Simulation summary

| Compound | Space group | Case | Method | Result |
|---|---|---|---|---|
| LaAg3Ga | Cmcm | - | r2SCAN meta-GGA | Bader partial charge averaged over La sites 1.56 e; Bader partial charge averaged over Ag sites -0.44 e; Bader partial charge averaged over Ga sites -0.24 e |
| Ag2Pd2SnSb | P4mm | - | r2SCAN meta-GGA | density of states within about 0.2 eV of the Fermi energy 0.343 states/eV per atom |
| SrAuIn2Ge | I4mm | ε_[110] = -0.5%, uniaxial | PET-OMat-S (machine-learned potential) | frequency of the lowest Γ-point optical mode (negative values denote imaginary frequencies) 50.57 cm-1 |
| Eu5SiO4Cl6 | C2/c | - | r2SCAN meta-GGA | mean Eu Bader volume 19.6 Å^3; mean Si Bader volume 2.8 Å^3; mean O Bader volume 15.7 Å^3; mean Cl Bader volume 28.7 Å^3 |
| MgAl | P4/mmm | - | r2SCAN meta-GGA | Al quadrupolar coupling constant CQ (absolute value) 1.57 MHz; highest pure quadrupole resonance frequency of aluminum 0.470 MHz |
| LaIr2B2C | I4/mmm | - | r2SCAN meta-GGA | shear modulus μ 79.4 GPa; Young's modulus (Y) 213 GPa; Poisson's coefficient ν 0.34; D_calc 11.7 g/cm^3; K 227 GPa; elastic anisotropy index Aᵁ 0.77 |
| AgPtIrO6 | P-31c | - | r2SCAN meta-GGA | Ag phonon band center 120 cm-1; Pt phonon band center 188 cm-1; Ir phonon band center 192 cm-1; O phonon band center 455 cm-1 |
| Sc2AlSi2 | P4/mbm | (100) surface | r2SCAN meta-GGA | electron work function 4.26 eV |
| CsTlMo2O8 | P-3m1 | - | r²SCAN shifted to the HSE06 gap | n∞ 1.81; optical permittivity ε_opt 3.29; index of refraction n for 589 nm light 1.85; birefringence Δn at long wavelengths 0.022; birefringence at 589 nm 0.022; νd 28 |
| InSe | C2/m | - | r²SCAN+rVV10 | E_exf 19.7 meV/Å^2; energy cost per atom of exfoliating a layer 113 meV per atom; single-layer ionization energy (IE) 5.68 eV; depth of the monolayer conduction band minimum below the vacuum level 3.61 eV |
| Cs2AgScCl6 | Fm-3m | - | HSE06 hybrid DFT | calculated minimum direct band gap 4.971 eV |
| Tl2AsCl5 | I4mm | - | r²SCAN+rVV10 | mean Tl Bader volume 30.4 Å^3; mean As Bader volume 17.2 Å^3; mean Cl Bader volume 28.5 Å^3 |
| ZrB12 on an AlGaN2(000-1) substrate | - | - | r2SCAN meta-GGA | γ_int 0.23 J/m2 |
| L12 Pd3Pt | Pm-3m | - | r2SCAN meta-GGA | electronic DOS at the Fermi energy 1.35 per eV per atom |
| Hf3Cu | P4/mmm | - | r2SCAN meta-GGA | Hf-5d N(EF) per eV per Hf atom 0.65; Cu-3d N(EF) per eV per Cu atom 0.088 |
| UWB4 | Cmmm | - | r2SCAN meta-GGA | maximum integrated spin magnetization within an atomic sphere 1.58 Bohr magnetons |